First-principles data

## C2H4P4 [Cc]
HSE06+D3 results
volume: 17.7 Å³ per atom

## CdTl4P4S [R3m], at the lattice parameters of CdIn4P4S
PET-OMAD-S (machine-learned potential) results
lowest optical phonon at the zone centre (negative if imaginary): 25.19 cm⁻¹

## CsAsH2 [Pmmn]
r2SCAN+rVV10 results
energy above hull: 24 meV/atom
cohesive energy: 2.45 eV/atom
density: 3.20 g/cm³

## CrGeSbO6 [P42nm], calculated at 300 K
r2SCAN+U results
frequency below which heat is carried in 100 nm grains (50%): 136 cm-1
frequency below which heat is carried in 100 nm grains (90%): 305 cm-1

## Pb3ZnSe4 [Amm2]
WC results
volume: 26.7 Å³ per atom

## Na2CdSnS4 [I-4]
sX-LDA results
calculated band gap: 2.51 eV

## MgMo2Se7 [P-3m1]
r2SCAN+rVV10 results
formation energy: -0.45 eV per atom

## Ba2Pt6GeSi [C2/m]
r²SCAN results
mean Bader basin volume (Ba): 24.7 Å³
mean Bader basin volume (Pt): 23.1 Å³
mean Bader basin volume (Ge): 15.2 Å³
mean Bader basin volume (Si): 10.6 Å³

## Tm3Mg2Pd3 [P63/mcm]
r²SCAN results
density: 8.78 g/cm³
energy above competing phases: 7 meV/atom
states at Fermi level: 0.68 per eV per atom

## ScZrAl2 [Pmma]
r²SCAN results
magnetisation: 0.038 T
spin polarisation at Fermi level: 11 %

## CdCoGe2O6 [C2/c]
r2SCAN+U results
Neel temperature: 15 K
mean field temperature: 23 K
Curie Weiss temperature: -0.12 K
magnon bandwidth: 5.9 meV
fastest magnon speed: 1.5 km/s
slowest magnon speed: 0.85 km/s

## V5SiC2 [I4/mcm]
r²SCAN results
absorption of a small sphere in water (400 to 700 nm): 13 μm²/μm³
absorption of a small sphere in water (700 to 1350 nm): 4.1 μm²/μm³

## ordered Mg0.5Cd0.5Po [R3m]
HSE06 results
calculated least direct gap: 0.88 eV

## CsPb [I41/acd]
r²SCAN results
mean Bader basin volume (Cs): 45.1 Å³
mean Bader basin volume (Pb): 52.3 Å³

## Sr3Al2O6 [R3c], (11-26) surface
r²SCAN results
remark: perhaps lowered by a distortion
surface energy: 1.30 J/m²

## RuAgZn2 [P4/mmm]
r²SCAN results
density: 9.963 g/cm³
mean distance to the nearest neighbour: 2.646 Å
lattice constant a: 4.158 Å
lattice constant c: 3.274 Å
mean distance from the Ag site to its 12 nearest neighbours: 2.744 Å

## CsKPF6 [P3m1]
PBEsol results
bulk modulus: 12 GPa

## platinum monoboride [P-3m1]
RPA@r2SCAN results
formation energy: -0.15 eV per atom

## amorphous Ta0.8Sc0.2O1.67N0.42 on Si
r2SCAN with hybrid band edges results
remark: a learned potential made the glass; this method failed its lab check
electron barrier: 0.423 eV
hole barrier: 2.696 eV

## U2PuN3 [Immm]
r²SCAN results
plasma frequency: 1.95 eV
rms Fermi velocity: 1.91 ×10⁵ m/s
resistivity times mean free path: 26.9 ×10⁻¹⁶ Ω m²
lowest plasma frequency: 1.62 eV
highest plasma frequency: 2.11 eV
resistivity times mean free path along best axis: 20.9 ×10⁻¹⁶ Ω m²

## GeV4S8 [F-43m]
r²SCAN results
bulk over shear modulus: 1.38
longitudinal sound speed: 5.76 km/s
transverse sound speed: 3.50 km/s
mean sound speed: 3.86 km/s
Debye temperature: 438 K
minimum lattice thermal conductivity: 1.0 W/(m K)

## Na4PbSi2S6 [C2]
r2SCAN shifted to the HSE06 gap results
onset of direct absorption at 1 per μm: 3.57 eV
calculated onset above band gap: 0.49 eV
onset of direct absorption at 10 per μm: 3.77 eV
direct absorption at 589 nm: 0.00 per μm
efficiency of an ideal solar cell 0.5 μm thick by direct absorption: 1.0 %

## Pm-3m CsAu(110) on Pm-3m BaSnO3(100), fit 3
r2SCAN+rVV10 results
work of separation: 1.03 J/m²
shortest distance across: 2.77 Å
interface dipole: -1.81 eV

## PbU2S5 [P21/c]
r²SCAN results
bulk over shear modulus: 1.76
longitudinal sound speed: 3.50 km/s
transverse sound speed: 1.99 km/s
mean sound speed: 2.21 km/s
Debye temperature: 230 K
minimum lattice thermal conductivity: 0.51 W/(m K)